Simulation summary

yttrium scandium indium nitride Y5ScIn2N2 (space group I4/mmm) by PET-MAD-S 1.6 (machine-learned potential) => transverse acoustic velocity vT in polycrystalline form 3.238 km/s, ΘD (elastic) 381.8 K
CdHgTe2 (space group I-42d) by DFT-PBEsol (remark: doubtful: two programs disagree under PBEsol) => mean coefficient of linear thermal expansion at T = 300 K 4.799 10⁻⁶/K
Ca2Mg4Zn3 intermetallic (space group C2/m) by DFT-r2SCAN => interband part of Im ε(ω) at a photon energy of 3 eV 5.7, interband part of Im ε(ω) at a photon energy of 5 eV 2.8
TiTa3Mn2 intermetallic (space group P4/mmm) by DFT-r2SCAN (remark: metallic, and in good metals electrons carry most of the heat) => bulk/shear modulus ratio 2.08, longitudinal sound velocity 5.19 km/s, transverse elastic wave velocity vt 2.81 km/s, average speed of sound 3.13 km/s, Debye characteristic temperature 377 K, amorphous limit of the lattice thermal conductivity 0.98 W m-1 K-1